DFT results

Within HSE06 hybrid DFT, CaTiB2O6 (space group R-3) is found to have a computed bandgap energy of 4.91 eV.

Within HSE06 hybrid DFT, Ti2Fe4O9 (space group Cc) is found to have a computed bandgap energy of 1.54 eV.